crystal & space group & theory & result \\
\hline
ScVFe & Imma & r2SCAN & G-modulus 54.8 GPa; Young's modulus (Y) 139 GPa; Poisson coefficient 0.27; volumetric mass density 5.29 g/cc; bulk modulus −V(∂P/∂V) 99.2 GPa; universal anisotropic index 0.33 \\
tetragonal Sr2ZrPt7Ge3 & I-4m2, No. 119 & r2SCAN & plasma frequency 2.92 eV; rms electron group velocity at EF 4.07 ×10⁵ m/s; product of resistivity and mean free path 26.4 ×10⁻¹⁶ Ω m²; minimum plasma energy ħω_p 1.51 eV; ωp,max 3.42 eV; ρλ product along the best axis 19.2 ×10⁻¹⁶ Ω m² \\
rhombohedral La2Rh2Zn15 & R-3m, No. 166 & r2SCAN & CIE L* 83; color coordinate a* -1; b* coordinate in CIELAB colour space 3; chroma (C*ab) 3 \\
CdSSe (Se content 50%)/Hg0.3125Cd0.6875S0.625Se0.375 on a (001) GaSb substrate & - & HSE06+SOC & conduction-band edge of Hg0.3125Cd0.6875S0.625Se0.375 above that of CdS0.5Se0.5 -0.385 eV; valence-band edge of CdS0.5Se0.5 above that of Hg0.3125Cd0.6875S0.625Se0.375 -0.138 eV; calculated Eg(CdS0.5Se0.5) 1.612 eV; calculated Eg(Hg0.3125Cd0.6875S0.625Se0.375) 1.089 eV \\